Nd2SnZn5 (space group Cmcm, No. 63) was studied in r2SCAN, where its energy below which phonons contribute half of the electrical resistivity at 77 K equals 10 meV.